Computed values

Within LDA (VWN), the Ni-Cu-Al compound Ni2CuAl3 (space group P2/m, monoclinic) is found to have a calculated band gap of 0.0 eV. The H interstitial in ordered In0.25Al0.75Sb (space group P-43m, cubic) was studied in HSE06, where its (+/−) level relative to the valence band maximum equals 0.70 eV and its (+/−) level's depth below the conduction band minimum equals 0.81 eV.